{"compound": "Cs2Pb2IBr5", "space_group": "I4/mmm", "method": "PBE", "volume of the conventional unit cell [Å³]": 894.3, "number of formula units Z": 2}
{"compound": "bcc Fe", "method": "PBE", "cell volume V (2 atoms) [Å³]": 22.72}
{"compound": "In2BPSb2", "space_group": "P3m1", "method": "PBE", "cell volume V [Å³]": 161.0, "number of formula units Z": 1}
{"compound": "FrCs₂I₃Cl₆", "space_group": "No. 12", "method": "PET-MAD-S 1.6 (machine-learned potential)", "volume of the conventional unit cell [Å³]": 857.0, "number of atoms in the cell": 24}
{"compound": "Ca₂Au₂PSb", "space_group": "No. 156", "method": "r²SCAN", "unit-cell volume [Å³]": 139.6, "number of formula units Z": 1}
{"compound": "SrAl₂SnSi", "space_group": "No. 107", "method": "PET-OMAD-S (machine-learned potential)", "remark": "doubtful: it relaxed to a cell whose proportions differ from the given one's by over 8%", "unit cell volume [Å³]": 231.6, "number of atoms in the cell": 10, "volume per atom [Å³]": 23.16}
{"compound": "GaN", "space_group": "No. 42", "method": "rev-vdW-DF2", "unit cell volume [Å³]": 110.1, "number of atoms in the cell": 8}
{"compound": "MgAuZn2", "space_group": "P4/mmm", "method": "SevenNet-0 (machine-learned potential)", "unit cell volume (4 atoms) [Å³]": 65.78}
{"compound": "ordered LuTa₀.₅Nb₀.₅O₄", "space_group": "No. 3", "method": "r²SCAN", "unit cell volume (12 atoms) [Å³]": 141.8}
{"compound": "Ga3AlAsSb3", "space_group": "R3m", "method": "PBEsol", "volume of the conventional unit cell (hexagonal axes, 24 atoms) [Å³]": 655.3}
{"compound": "AgAu", "space_group": "No. 123", "method": "PBEsol", "unit cell volume (Z = 1) [Å³]": 33.48}
{"compound": "Y₃InAlN₅", "space_group": "No. 160", "method": "PET-OMat-S (machine-learned potential)", "cell volume (hexagonal axes) [Å³]": 393.4, "number of formula units Z": 3, "volume per atom [Å³]": 13.11}